## Ba2Pt4AgAs3 in P-4m2
r²SCAN results
ε_2 at 0.5 eV excluding the intraband (Drude) term: 30
ε_2 at 0.75 eV excluding the intraband (Drude) term: 24
ε_2 at 1 eV excluding the intraband (Drude) term: 17
ε_2 at 1.25 eV excluding the intraband (Drude) term: 12
ε_2 at 1.5 eV excluding the intraband (Drude) term: 12
ε_2 at 2 eV excluding the intraband (Drude) term: 14